crystal; space group; system; method; remark; result
MgSc2Te4 (magnesium scandium telluride); R-3m; -; BEEF-vdW; -; lowest Γ-point phonon frequency excluding acoustic modes (imaginary reported as negative) 32.23 1/cm
monoclinic HfO2; P2_1/c; Li_i-V_Hf associate; HSE06; "the atom fills the vacancy; v_Hf(-4) may not be converged"; pair binding energy (V_Hf (q = -4) + Li_i (q = +1) -> (V_Hf–Li_i) (q = -3), positive if bound) 3.91 eV